Computed values

BaIr2In2 in I4/mmm, no. 139 | r²SCAN | states at the Fermi level per eV per atom of its element (Ba 5d): 0.24 | states at the Fermi level per eV per atom of its element (Ir 5d): 0.52 | states at the Fermi level per eV per atom of its element (In 5s): 0.053 | states at the Fermi level per eV per atom of its element (In 5p): 0.35
NaLi2BiCl6 in R3, no. 146 | PBEsol | lowest optical phonon at the zone centre (negative if imaginary): 77.84 cm⁻¹ | mean electronic relative permittivity: 3.477 | long-wavelength refractive index (mean over directions): 1.865 | birefringence (extraordinary less ordinary index): -0.046
SrPd7Sb2P2 in C2/m, no. 12 | r²SCAN | resistivity times mean free path along worst axis: 26.5 ×10⁻¹⁶ Ω m²
Sc(0001) on a RuO2(110) (rutile structure) substrate | r²SCAN+rVV10 (remark: this method failed its lab check) | work of separation: 6.50 J/m² | work of adhesion (at most twice the metal's surface energy): 3.00 J/m² | contact angle: 0 degrees
spinel ZnAl2Se4, p-type carriers | r²SCAN with spin–orbit coupling | Seebeck coefficient at 300 K (doping 1e+18 per cm³): 668 μV/K | Seebeck coefficient at 300 K (doping 1e+19 per cm³): 470 μV/K | Seebeck coefficient at 300 K (doping 1e+20 per cm³): 275 μV/K | Seebeck coefficient at 300 K (doping 1e+21 per cm³): 91 μV/K
Sr2MgAg3Bi4 in P-4m2, no. 115 | r²SCAN+rVV10 | absorption of a small sphere in water (400 to 700 nm): 12 μm²/μm³ | absorption of a small sphere in water (700 to 1350 nm): 8.0 μm²/μm³
In3GaP4 in I-42m, no. 121 | r²SCAN+rVV10 | formation energy: -0.4 eV per atom
RuOsSb4 in P2/m, no. 10 | r²SCAN | volume: 22 Å³ per atom
ErWB4 in Pbam, no. 55 | r²SCAN (remark: 4f levels left out) | calculated least direct gap: 0.44 eV | calculated band gap with spin-orbit coupling: 0.30 eV | calculated least direct gap with spin-orbit coupling: 0.45 eV
SrBi3Fe3TiO12 in R3, no. 146 | r²SCAN+U | largest spin moment within a sphere: 3.95 μB
Sc4SnN3 in P63/mmc, no. 194 | r²SCAN | interband ε2 (3 eV): 7.0 | interband ε2 (5 eV): 7.1
Ag2MgCdI6 in R3, no. 146 | HSE06 | volume: 38 Å³ per atom
HgCd4Se5 in R3m, no. 160 | HSE06 with spin–orbit coupling | undoped Seebeck coefficient (a, 600 K): -534 μV/K | undoped Seebeck coefficient (a, 900 K): -376 μV/K | undoped Seebeck coefficient (c, 600 K): -744 μV/K | undoped Seebeck coefficient (c, 900 K): -500 μV/K
pseudobrookite MgTi2O5 | r²SCAN | Frohlich mass (hole): 1.8 m_e | Frohlich mass (electron): 2.6 m_e
Ag2Al2SeS3 in C2, no. 5 | r²SCAN | mean electron effective mass: 0.22 electron masses
Zr5Rh in P4/mmm, no. 123 | r²SCAN | shear modulus: 43.3 GPa | Young's modulus: 115 GPa | Poisson ratio: 0.32 | density: 7.26 g/cm³ | hydrostatic bulk modulus: 107 GPa | universal anisotropy index: 0.62